DFT results

formula & symmetry & theory & DOS at the Fermi level [per eV per atom] \\
\hline
Pd4AgBi & C2/m & r²SCAN & 0.39 \\
Sc3Co8Ga & No. 160 & r²SCAN & 1.00 \\
Ba2Mg4Zn3Ga & No. 115 & r²SCAN & 0.56 \\
CaLaAuIn & No. 216 & r²SCAN & 0.67 \\
CuPdTe2 & No. 12 & r²SCAN & 0.45 \\
ordered Ba0.5Ca0.5B6 & No. 225 & r²SCAN & 0.011 \\
NiAgSn6 & No. 148 & r²SCAN & 0.41 \\
Ba2Mg4Sn3Ge & P-4m2 & r²SCAN & 0.27 \\
Ti6Ir5Pd & C2/m & r²SCAN & 0.59 \\
ordered Pt3In0.75Ga0.25 & No. 123 & r²SCAN & 0.76 \\
TaV5Ga6 & No. 10 & r²SCAN & 0.49 \\
MgAg14Sn & No. 123 & r²SCAN & 0.23 \\